Calculated properties

- Ti2ReB2 (P4/mbm): HSE06 + SOC ratio of a-axis electrical conductivity to relaxation time at 300 K without doping 220 ×10¹⁸ per Ω m s, ratio of a-axis electrical conductivity to relaxation time at 600 K without doping 220 ×10¹⁸ per Ω m s, ratio of a-axis electrical conductivity to relaxation time at 900 K without doping 220 ×10¹⁸ per Ω m s, σc/τ (undoped, 300 K) 620 ×10¹⁸ per Ω m s, σc/τ (undoped, 600 K) 620 ×10¹⁸ per Ω m s, σc/τ (undoped, 900 K) 620 ×10¹⁸ per Ω m s
- hexagonal Zr₆HfAl (No. 187), on the lattice of Ti6HfAl: MACE-MPA-0 (machine-learned potential) lowest optical-branch frequency at the BZ center (negative for an imaginary mode) 48.15 cm⁻¹